DFT results

We ran PBEsol on a film, in (110) orientation, of PbSe (lead selenide) (about 9 Å thick) and found that its ionization potential (IP) is 4.76 eV.

When the (11-20) surface of LaAgO2 (R-3m) (7.6 Å film) is calculated with HSE06@PBE, the surface ionization potential (IP) is 5.30 eV.

We ran PW91 on a 2D slab of monoclinic WMoSeTe₃ (C2/m) (1 layer) (remark: doubtful) and found that its surface ionization potential (IP) is 4.93 eV.

We ran PW91 on a 2D slab of PtS₂ (platinum disulfide) and found that its ionization potential (IP) is 6.37 eV.

When a 2D slab of trigonal In₂SeS (P3m1) (1 layer) is calculated with PBE+D3(BJ) (remark: doubtful), the surface ionization potential (IP) is 6.29 eV.

When the (0 1 0) facet of orthorhombic Cu₂ClBr (Pmc2₁) (19.9 Å film) is calculated with r2SCAN, the surface ionization potential (IP) is 5.17 eV.

We ran HSE06 on a 2D slab of rhombohedral WSSe (R3m) (1 layer) (remark: doubtful) and found that its surface ionization potential (IP) is 6.20 eV.

When a 2D slab of rhombohedral WSTe (R3m) (2 layers) is calculated with PBE+D3(BJ) (remark: doubtful), the surface ionization potential (IP) is 5.70 eV.

When the (1 1 0) facet of zincblende tin carbide (3.6 Å film, hydrogen-capped) is calculated with PBE+D3(BJ), the surface ionization potential (IP) is 5.01 eV.

When the (112̄0) facet of trigonal GaAl₂Sb₃ (P3m1) (8.7 Å film) is calculated with LDA, the surface ionization potential (IP) is 4.98 eV.

We ran HSE06@PBE on a 2D slab of orthorhombic Mo₂S₃Se (Pmn2₁) (2 layers) (remark: doubtful) and found that its surface ionization potential (IP) is 5.87 eV.

When the (100) surface of GaIn2PAs2 (I-4m2) (4.2 Å film) is calculated with PBE, the surface ionization potential (IP) is 5.13 eV.

We ran r2SCAN on the (11-20) surface of In2Ga2AlP5 (R3m) (8.0 Å film) and found that its surface ionization potential (IP) is 5.64 eV.

We ran PBEsol on the (11-20) surface of GaAlO3 (R3c) (9.8 Å film) and found that its surface ionization potential (IP) is 7.11 eV.

When a sheet of Sb2S3 (on the lattice of Sb2Se3) is calculated with PBE, the ionization potential (IP) is 5.58 eV.

When the (11-20) surface of HgZnTe2 (R3m) (8.9 Å film) is calculated with WC, the surface ionization potential (IP) is 5.10 eV.